{"formula": "Y2CuAu4Al3", "sg": "No. 115", "xc": "DFT-r2SCAN", "reflectivity for light of wavelength 450 nm [%]": 35, "reflectivity for light of wavelength 550 nm [%]": 56, "reflectivity for light of wavelength 633 nm [%]": 71, "reflectivity for light of wavelength 650 nm [%]": 72}